PET-MAD-S 1.6 (machine-learned potential) gives rhombohedral Sn2SrAs2 (No. 166) a unit cell volume (hexagonal axes) of 422.5 Å³ and a number of atoms in the cell of 15.
LDA gives Al2CO (P-4m2) a unit cell volume (Z = 1) of 43.77 Å³ and a volume per atom of 10.94 Å³.
AM05 gives monoclinic Mo2TiTa (No. 12) a unit cell volume of 126.8 Å³, a number of formula units Z of 2 and a volume per atom of 15.85 Å³.
r2SCAN predicts that Ta2Ag2Al2C (R-3m) has a unit cell volume (hexagonal axes) of 324.9 Å³ and a number of formula units Z of 3.
r2SCAN gives tetragonal Al2AuSc (No. 123) a unit cell volume of 68.84 Å³ and a number of formula units Z of 1.
r2SCAN predicts that CePdF6 (Fm-3m) has a unit cell volume of 640.3 Å³ and a number of atoms in the cell of 32.
r2SCAN predicts that tetragonal Al2Cu9Nd (No. 141) has a unit cell volume of 665.8 Å³, a number of atoms in the cell of 48 and a volume per atom of 13.87 Å³.
r2SCAN+U predicts that tetragonal ReVO4 (No. 109) has a unit cell volume (Z = 4) of 256.8 Å³.
PBEsol predicts that hexagonal PbCaP (No. 187) has a unit cell volume of 78.81 Å³ and a number of formula units Z of 1.
PBEsol gives tetragonal In2ZnTe4 (No. 121) a unit cell volume of 461.6 Å³ and a number of atoms in the cell of 14.
PBE gives HfZrGeSiO8 (I-4) a unit cell volume of 248.8 Å³, a number of formula units Z of 2 and a volume per atom of 10.37 Å³.
r2SCAN predicts that orthorhombic Ga6InMg5 (No. 71) has a unit cell volume of 455.5 Å³ and a number of atoms in the cell of 24.
HSE06 gives trigonal Zn4HgCdS6 (No. 156) a unit cell volume (12 atoms) of 261.7 Å³.
PBEsol predicts that orthorhombic SnCd2SiAs4 (No. 39) has a unit cell volume of 829.9 Å³ and a number of atoms in the cell of 32.
RPBE gives PbHgSTe (P4/mmm) a unit cell volume of 120.0 Å³ and a number of atoms in the cell of 4.
PBEsol gives trigonal ZrTi2Sr3O9 (No. 164) a unit cell volume of 187.7 Å³ and a number of atoms in the cell of 15.
MACE-MPA-0 (machine-learned potential) gives CoNi3Ag2 (P3m1) a unit cell volume of 80.51 Å³, a number of formula units Z of 1 and a volume per atom of 13.42 Å³.
r2SCAN gives BaGe(BO3)2 (R-3) a unit cell volume (hexagonal axes, Z = 3) of 352.2 Å³.
PBE gives WPtS4 (I-4) a unit cell volume (12 atoms) of 330.2 Å³.
PBE gives CsCl-type ZnMn a unit cell volume of 27.60 Å³, a number of formula units Z of 1 and a volume per atom of 13.80 Å³.
r2SCAN+rVV10 gives orthorhombic Zr2PON (No. 61) a unit cell volume (40 atoms) of 575.6 Å³.
r2SCAN predicts that monoclinic ZnLa2GeN4 (No. 11) has a unit cell volume of 224.3 Å³, a number of atoms in the cell of 16 and a volume per atom of 14.02 Å³.
rVV10 gives triclinic ICl3 (No. 2) a unit cell volume (8 atoms) of 238.3 Å³.
r2SCAN gives orthorhombic Sn3CaBa (No. 64) a unit cell volume (Z = 16) of 2656 Å³.
PBE gives orthorhombic BiPtEu (No. 62) a unit cell volume (12 atoms) of 305.4 Å³.
PBE0-1/3+SOC gives orthorhombic Ti2Na2RbCsO6 (No. 38) a unit cell volume of 367.2 Å³, a number of atoms in the cell of 24 and a volume per atom of 15.30 Å³.
LDA+U predicts that spinel Mg2SiO4 has a unit cell volume (56 atoms) of 510.7 Å³ and a volume per atom of 9.119 Å³.
PBEsol predicts that trigonal Cd2EuAs2 (No. 164) has a unit cell volume (5 atoms) of 120.0 Å³.
PBE gives tetragonal Co3Ca2As4 (No. 139) a unit cell volume of 627.8 Å³ and a number of atoms in the cell of 36.
r2SCAN predicts that triclinic NaNO (No. 2) has a unit cell volume of 69.42 Å³ and a number of atoms in the cell of 6.
r2SCAN gives hexagonal PdIr2Li3 (No. 187) a unit cell volume of 79.92 Å³ and a number of atoms in the cell of 6.
r2SCAN+rVV10 gives tetragonal Eu4P2O (No. 139) a unit cell volume (14 atoms) of 336.3 Å³ and a volume per atom of 24.02 Å³.